First-principles data

- Nb6SnSb (Amm2): r2SCAN meta-GGA interband ε2 (0.5 eV) 75, interband ε2 (0.75 eV) 59, interband ε2 (1 eV) 47, interband ε2 (1.25 eV) 37, interband ε2 (1.5 eV) 37, interband ε2 (2 eV) 25
- ScRuSn (P4/nmm): r2SCAN meta-GGA interband ε2 (0.5 eV) 27, interband ε2 (0.75 eV) 13, interband ε2 (1 eV) 15, interband ε2 (1.25 eV) 17, interband ε2 (1.5 eV) 16, interband ε2 (2 eV) 14
- CaAlB14 (Imma): r2SCAN meta-GGA interband ε2 (0.5 eV) 4.2, interband ε2 (0.75 eV) 4.2, interband ε2 (1 eV) 8.3, interband ε2 (1.25 eV) 15, interband ε2 (1.5 eV) 4.1, interband ε2 (2 eV) 2.2
- Sc3Zn2 (P4/mmm): r2SCAN meta-GGA interband ε2 (3 eV) 11, interband ε2 (5 eV) 6.0
- NiPSe (P2_13): r2SCAN meta-GGA interband ε2 (0.5 eV) 85, interband ε2 (0.75 eV) 17, interband ε2 (1 eV) 19, interband ε2 (1.25 eV) 17, interband ε2 (1.5 eV) 15, interband ε2 (2 eV) 15
- Sc4AuC2Sb (P-6m2): r2SCAN meta-GGA interband ε2 (3 eV) 11, interband ε2 (5 eV) 6.7
- Sr3Pd2Ag3 (Cmcm): r2SCAN meta-GGA interband ε2 (3 eV) 6.3, interband ε2 (5 eV) 2.8
- CaLaPd5Ga2 (P4/mmm): r2SCAN meta-GGA interband ε2 (0.5 eV) 39, interband ε2 (0.75 eV) 49, interband ε2 (1 eV) 35, interband ε2 (1.25 eV) 26, interband ε2 (1.5 eV) 19, interband ε2 (2 eV) 18
- ScMgNi (Cmcm): r2SCAN meta-GGA interband ε2 (3 eV) 10, interband ε2 (5 eV) 4.0
- Sc4RhAu2Zn (R-3m): r2SCAN meta-GGA interband ε2 (0.5 eV) 69, interband ε2 (0.75 eV) 35, interband ε2 (1 eV) 20, interband ε2 (1.25 eV) 12, interband ε2 (1.5 eV) 9.7, interband ε2 (2 eV) 8.7
- Hf3Ni2Si3 (Cmcm): r2SCAN meta-GGA interband ε2 (0.5 eV) 31, interband ε2 (0.75 eV) 29, interband ε2 (1 eV) 28, interband ε2 (1.25 eV) 26, interband ε2 (1.5 eV) 23, interband ε2 (2 eV) 18
- Ba3Cu2Sn7 (Cmmm): r2SCAN meta-GGA interband ε2 (3 eV) 12, interband ε2 (5 eV) 4.7
- ordered Hf0.5Zr0.5Au2 (P4/mmm): r2SCAN meta-GGA interband ε2 (3 eV) 14, interband ε2 (5 eV) 12
- La3PdPt2 (R-3c): r2SCAN meta-GGA interband ε2 (0.5 eV) 29, interband ε2 (0.75 eV) 34, interband ε2 (1 eV) 29, interband ε2 (1.25 eV) 25, interband ε2 (1.5 eV) 19, interband ε2 (2 eV) 10
- Ca2CuSn6 (Amm2): r2SCAN meta-GGA interband ε2 (3 eV) 12, interband ε2 (5 eV) 6.4
- TaVS (P2_1/c): r2SCAN meta-GGA interband ε2 (0.5 eV) 64, interband ε2 (0.75 eV) 46, interband ε2 (1 eV) 40, interband ε2 (1.25 eV) 32, interband ε2 (1.5 eV) 28, interband ε2 (2 eV) 25
- IrZn7 (Fm-3m): r2SCAN meta-GGA interband ε2 (0.5 eV) 71, interband ε2 (0.75 eV) 30, interband ε2 (1 eV) 19, interband ε2 (1.25 eV) 22, interband ε2 (1.5 eV) 27, interband ε2 (2 eV) 20
- LaPd2Zn2 (C2/m): r2SCAN meta-GGA interband ε2 (3 eV) 9.9, interband ε2 (5 eV) 5.9
- SrPd4Bi2 (P4_2/mnm): r2SCAN meta-GGA interband ε2 (3 eV) 8.3, interband ε2 (5 eV) 5.3
- Y2Ni2Sn (Immm): r2SCAN meta-GGA interband ε2 (3 eV) 10, interband ε2 (5 eV) 7.8
- Ba2MgAu3 (Fmmm): r2SCAN meta-GGA interband ε2 (0.5 eV) 24, interband ε2 (0.75 eV) 19, interband ε2 (1 eV) 22, interband ε2 (1.25 eV) 18, interband ε2 (1.5 eV) 15, interband ε2 (2 eV) 11
- SrPtGa4 (Cmcm): r2SCAN meta-GGA interband ε2 (0.5 eV) 99, interband ε2 (0.75 eV) 69, interband ε2 (1 eV) 38, interband ε2 (1.25 eV) 35, interband ε2 (1.5 eV) 34, interband ε2 (2 eV) 22
- HfNbGe (I4/mmm): r2SCAN meta-GGA interband ε2 (3 eV) 16, interband ε2 (5 eV) 10
- CaRhZn2Ga (Imm2): r2SCAN meta-GGA interband ε2 (3 eV) 9.5, interband ε2 (5 eV) 4.7